First-principles data

| formula | space group | functional | remark | result |
|---|---|---|---|---|
| monoclinic LaV3O6 | No. 12 | r2SCAN+U | - | cell volume 258.0 Å³; number of atoms in the cell 20 |
| NbWGeSi3 | Amm2 | DFT (PBE) | - | cell volume 176.4 Å³; number of atoms in the cell 12 |
| In2Sb | P63/mmc | HISS+SOC | - | cell volume 160.3 Å³; number of formula units Z 2 |
| hexagonal magnesium silicide | No. 189 | DFT (PBEsol) | - | cell volume (Z = 3) 173.9 Å³; volume per atom 19.32 Å³ |
| tetragonal BiSeO | No. 139 | PBEsol+D3 | - | cell volume (12 atoms) 242.7 Å³ |
| rhombohedral ScSbSeTe2 | No. 160 | r2SCAN+D3(BJ) | - | cell volume (hexagonal axes) 438.2 Å³; number of atoms in the cell 15 |
| inverse perovskite Sc3AlC | - | PET-OMAD-S (machine-learned potential) | - | cell volume (Z = 1) 89.14 Å³ |
| rhombohedral CmZnPO | No. 166 | r2SCAN meta-GGA | - | cell volume (hexagonal axes, 24 atoms) 415.2 Å³; volume per atom 17.30 Å³ |
| Mg2InSbTe2 | Cmc21 | HSE06 hybrid DFT | - | cell volume 825.1 Å³; number of atoms in the cell 24 |
| cubic WAg | No. 221 | r2SCAN meta-GGA | - | cell volume (2 atoms) 32.69 Å³; volume per atom 16.35 Å³ |
| rhombohedral MgHg3Te4 | No. 160 | r2SCAN meta-GGA | - | cell volume (hexagonal axes) 842.5 Å³; number of atoms in the cell 24 |
| NbMoO5Br | Cm | r2SCAN+rVV10 | - | cell volume (16 atoms) 245.6 Å³; volume per atom 15.35 Å³ |
| tetragonal TaCoNi2 | No. 119 | DFT (PBEsol) | - | cell volume (Z = 2) 94.68 Å³; volume per atom 11.84 Å³ |
| monoclinic Co3NiCu10 | No. 5 | r2SCAN meta-GGA | - | cell volume 319.1 Å³; number of atoms in the cell 28; volume per atom 11.40 Å³ |
| tetragonal Ti3Mo2Cu | No. 123 | DFT (PBEsol) | - | cell volume (6 atoms) 89.60 Å³ |
| hexagonal YMgRh | No. 189 | r2SCAN meta-GGA | - | cell volume 185.1 Å³; number of atoms in the cell 9 |
| Au3CoNi2O6 | C2/m | r2SCAN meta-GGA | not the ground state | cell volume 270.2 Å³; number of formula units Z 2; volume per atom 11.26 Å³ |
| monoclinic Ca2CuS3 | No. 12 | r2SCAN meta-GGA | - | cell volume (Z = 2) 251.9 Å³ |
| tetragonal GST124 | No. 119 | r2SCAN meta-GGA | - | cell volume 445.2 Å³; number of formula units Z 2; volume per atom 31.80 Å³ |
| tetragonal Li2InSb | No. 123 | DFT (PBEsol) | doubtful: the k-mesh, or the interpolation on it, may be too coarse | cell volume (4 atoms) 79.16 Å³ |
| γ′-Ni3Al | Pm-3m | DFT-LDA | - | cell volume (4 atoms) 42.00 Å³ |
| monoclinic PaTe2I2 | No. 12 | r2SCAN+rVV10 | - | cell volume (20 atoms) 762.8 Å³ |
| AgTiVO5 | Pna21 | r2SCAN meta-GGA | - | cell volume 889.6 Å³; number of formula units Z 8 |
| orthorhombic TiNb | No. 65 | DFT (PBE) | - | cell volume 70.10 Å³; number of formula units Z 2 |
| Heusler LiAg2Sn | - | SevenNet-l3i5 (machine-learned potential) | - | cell volume 300.3 Å³; number of atoms in the cell 16 |
| hexagonal NiGaO3 | No. 194 | CHGNet 0.3.0 (machine-learned potential) | - | cell volume (10 atoms) 104.8 Å³ |
| monoclinic La3Pt8Ge3 | No. 12 | r2SCAN meta-GGA | - | cell volume (Z = 2) 546.6 Å³; volume per atom 19.52 Å³ |
| Sc2PbGe | Pm | BEEF-vdW | - | cell volume 91.05 Å³; number of formula units Z 1 |
| orthorhombic HfWNbN3 | No. 44 | PET-MAD-S 1.6 (machine-learned potential) | - | cell volume (12 atoms) 130.9 Å³ |
| rhombohedral Rb3AuTe2 | No. 167 | r2SCAN+rVV10 | - | cell volume (hexagonal axes) 1619 Å³; number of formula units Z 6 |
| orthorhombic TaV2Si6 | No. 21 | HSE06 hybrid DFT | - | cell volume 236.1 Å³; number of formula units Z 2 |
| monoclinic La2CoReO6 | No. 14 | r2SCAN meta-GGA | - | cell volume (20 atoms) 253.8 Å³ |